Calculated properties

TiTaC₂ (Pmmn) by r²SCAN => cell volume V (Z = 2) 85.20 Å³
Al3In2GaP4As2 (Cm) by HSE => unit cell volume (24 atoms) 549.7 Å³
Sr₃SiH₂ (Pnma) by r²SCAN => unit cell volume (24 atoms) 601.0 Å³, volume per atom 25.04 Å³
PtZrS₂Se₂ (Pm) by r2SCAN+D3(BJ) => volume of the unit cell (6 atoms) 131.5 Å³
ordered InAs₀.₅P₀.₅ (P4/mmm) by GFN1-xTB (tight binding) => conventional cell volume (4 atoms) 78.59 Å³
Ga₂ZnSiN₄ (Pmn2₁) by r²SCAN => unit cell volume 173.3 Å³, number of atoms in the cell 16, volume per atom 10.83 Å³
Au₂CuSbSe₄ (I4̄) by PET-OMat-S (machine-learned potential) => volume of the unit cell (Z = 2) 420.2 Å³
PbFe₃ (Pm3̄m) by r²SCAN => cell volume V 59.40 Å³, number of atoms in the cell 4
K₄SiCN₄ (C2/m) by GGA-PBEsol => volume of the conventional unit cell 391.8 Å³, number of formula units Z 2
TlHF₂ (P4/mmm) by PET-MAD-S 1.6 (machine-learned potential) => unit-cell volume 70.96 Å³, number of formula units Z 1, volume per atom 17.74 Å³
LiTiVO4 (Imma) by r2SCAN+U => unit cell volume (28 atoms) 293.2 Å³, volume per atom 10.47 Å³
Sn₂AuPt (P3̄m1) by r2SCAN+rVV10 => unit cell volume (Z = 1) 84.72 Å³